1. Al1 Li1 Ni3 O5 (C2/m): Boltzmann equation in r2SCAN+U proportion of κ_lat due to intermode phonon tunnelling at 300 K (Boltzmann transport, r²SCAN+U) 7.07 %, mean relative phonon linewidth at 300 K (r2SCAN+U) 1.9 %